Calculated properties

Sc2Ni2Si (scandium nickel silicide) (space group Immm), biaxial ε_∥ = -2.25%, (001) plane / MS1 / density of states within about 0.2 eV of the Fermi energy 0.756 states/eV per atom / E(ε) − E(0) 14.02 meV/atom / mean in-plane stress σ_∥ (positive = tensile) -6.478 GPa
chalcopyrite CdGeP2, Cd_i migration, ion charge: 2, path: the easiest / r2SCAN on a learned potential's paths / E_m 0.22 eV
ScIr2Al intermetallic (space group P4/mmm) / r²SCAN / free-carrier plasma energy without interband screening 3.62 eV / minimum unscreened ħω_p over polarizations 1.87 eV / position of the lowest plasmon resonance 18.23 eV / absorptance averaged over the solar spectrum in the opaque limit 45 % / daylight transmission at 10 nm thickness 20 % / hyperbolic bandwidth 0.15 eV
Y3Pd20P6 (yttrium palladium phosphide) (space group Fm-3m) / r²SCAN / zz component of the P electric-field-gradient tensor in its principal axis system 0.54 ×10²¹ V/m² / η of the EFG at P 0.00
Co3BeSi4 (cobalt beryllium silicide) (space group C2/m) / PBEsol with the coupling to phonons / γ 13.60 mJ/(mol K²)
KNOF2 (space group Pnma) / r²SCAN / centre of the most intense infrared absorption band 2028 1/cm / maximum IR mode intensity 518 km/mol / combined IR intensity of all vibrational modes 1524 km/mol / ω_LO,max 2065 1/cm
CuAl2PN4 (space group I-42m) / r²SCAN / ε_∞ (r2SCAN) 5.08
Sr4TeSe3 (space group P2/c), 600 K / r2SCAN+rVV10 / median mean free path of heat-carrying phonons 18 nm / median group velocity of heat-carrying phonons 2.0 km/s / median τ of heat-carrying phonons 8.1 ps
HfW2Fe9 intermetallic (space group R-3m) / r²SCAN / worst-axis resistivity scaling figure of merit ρ_0 × λ 20.1 ×10⁻¹⁶ Ω m² / transport spin polarization 17 %
AlTa6C3S6 (space group C2/m) / r²SCAN / average Bader volume of Al 4.6 Å3 / average Bader volume of Ta 11.7 Å3 / average Bader volume of C 11.7 Å3 / average Bader volume of S 22.3 Å3
Al4Si4TeS3 (space group Pm) / rVV10 / harmonic average of the effective mass of holes over crystal directions 0.456 m₀ / isotropic shear modulus μ (Hill approximation) 21.25 GPa / polycrystalline Young's modulus (Hill) 53.73 GPa / highest Γ-point phonon frequency of the simulation cell 488.8 1/cm / mixing enthalpy with respect to R-3m AlSiTe and R-3m AlSiS 11.24 meV/atom / Poisson's ratio ν_H in the Hill approximation 0.265
Ba3Ir2O9 (space group R3m) / HSE06 / computed band gap 2.2 eV
rhombohedral GaF3(11-20)/trigonal SrMg2As2(10-11) heterojunction / r2SCAN+rVV10 with HSE06 band edges / valence-band edge of GaF3 above that of SrMg2As2 -6.89 eV / conduction-band edge of GaF3 above that of SrMg2As2 -0.99 eV
Sc2CoCuGa4 intermetallic (space group Amm2) / r²SCAN / average interband ε₂ between 800 and 2500 nm 29
Y2Cu4GeSi3 (space group P-4m2) / r²SCAN / plasma frequency 4.89 eV / square root of the mean-square Fermi velocity 6.65 ×10⁵ m/s / product of resistivity and mean free path 14.4 ×10⁻¹⁶ Ω m² / smallest principal plasma frequency 4.50 eV / maximum plasma frequency 5.07 eV / best-axis ρλ 13.5 ×10⁻¹⁶ Ω m²
Cu2ZnI4 (copper zinc iodide) (space group I-42m) / r²SCAN / crystal density 5.29 g/cc / energy above the convex hull of competing phases 13 meV/atom / atomization energy per atom 2.45 eV atom⁻¹
BiO(NO3) (space group Pcca) / r2SCAN+rVV10 / cell volume per atom 12 Å3/atom
Sc2ZrO (scandium zirconium oxide) (space group Cmmm), point defect Xe_i⁰, 36-site supercell / HISS / density of states within about 0.4 eV of the Fermi energy 0.479 states/eV per atom
Mn2CoPo3 (space group P63/mcm) / r²SCAN / largest local moment 4.34 μ_B / magnetization 0.00 T / modulus of the electron spin polarization P(E_F) 0.00 % / E(lowest non-FM order) − E(FM) -65 meV per magnetic atom
Pd2Ag3Au intermetallic (space group Cmmm) / r²SCAN / interband contribution to ε_2 at 0.5 eV 61 / interband contribution to ε_2 at 0.75 eV 19 / interband contribution to ε_2 at 1 eV 12 / interband contribution to ε_2 at 1.25 eV 15 / interband contribution to ε_2 at 1.5 eV 15 / interband contribution to ε_2 at 2 eV 14
MgAg7Zn2Sb2 (magnesium silver zinc antimonide) (space group Cmmm) / r²SCAN / colour parameter L* 84 / a* 1 / b* 0.00 / CIELAB chroma C* 1
YPdAuZn intermetallic (space group R3m) / r²SCAN / colour parameter L* 83 / a* 1 / b* 18 / CIELAB chroma C* 18
hcp Os(10-10) on a grossite CaAl4O7(100) substrate / r2SCAN+rVV10 (remark: this method failed a lab check: work of separation) / work of separation 1.45 J/m2
Mg6ZnAl intermetallic (space group Cmmm), Cmmm ordered phase / r²SCAN / cell volume per atom 20 Å3/atom
Cd5Pb3S7Te (space group Cm) / HSE06 / E_f -0.6 eV atom⁻¹
Mn5Ni6Si (manganese nickel silicide) (space group Immm) / PBEsol+DMFT / maximum long-time d-shell magnetic moment in the paramagnetic phase 3.659 μ_B / max. instantaneous d moment 3.791 μ_B
Au4SnSb (gold tin antimonide) (space group P1) / r²SCAN / electron occupation of the 5d subshell per gold atom 9.7 / band center ε_5d − E_F of occupied Au states -4.64 eV / electron occupation of the 5s subshell per tin atom 1.7 / band center ε_5s − E_F of occupied Sn states -7.29 eV / electron occupation of the 5p subshell per tin atom 2.7 / band center ε_5p − E_F of occupied Sn states -3.66 eV
InAl2N3 (indium aluminum nitride) (space group P3m1) / PBEsol+D3(BJ) / cell volume per atom 12 Å3/atom
MgAl2SiN4 (space group I-42m), point defect Ti_Al / r2SCAN with HSE06 band edges (remark: further charges may be stable) / number of unpaired electrons (q = +1) 0.00 / number of unpaired electrons (q = 0) 1
MgPt9Ga2 (space group P4/mmm) / r²SCAN / interband contribution to ε_2 at 0.5 eV 38 / interband contribution to ε_2 at 0.75 eV 44 / interband contribution to ε_2 at 1 eV 35 / interband contribution to ε_2 at 1.25 eV 27 / interband contribution to ε_2 at 1.5 eV 26 / interband contribution to ε_2 at 2 eV 35
RaSi2P2 (space group P42mc) / r²SCAN / first-neighbor distance r(Si–P) 2.25 Å / first-neighbor distance r(Ra–P) 3.39 Å
NbPd12Sn3 (space group P4/mmm) / r²SCAN / N(E_F) with SOC 0.19 per eV per atom